We ran r2SCAN with HSE06 band edges on a-Al2O3 covered by IrNi (remark: a learned potential made the glass; doubtful) and found that its p-type Schottky barrier height is 3.81 eV.

When a-HfO2 covered by crystalline Mo3Ti is calculated with r2SCAN with HSE06 band edges (remark: a learned potential made the glass; doubtful), the p-type Schottky barrier height is 4.024 eV.

We ran r2SCAN with HSE06 band edges on a-ZrO2 covered by BiGa (remark: a learned potential made the glass; doubtful) and found that its p-type Schottky barrier height is 3.947 eV.

We ran r2SCAN with HSE06 band edges on a-ZrO2 covered by ReTi (remark: a learned potential made the glass; doubtful) and found that its p-type Schottky barrier height is 4.072 eV.